ZnGeI₄ (#63)
functional: r2SCAN meta-GGA
volume of the conventional unit cell (Z = 4): 883.9 Å³

body-centered cubic barium
functional: GGA-PBE
unit-cell volume: 127.4 Å³
number of atoms in the cell: 2
volume per atom: 63.68 Å³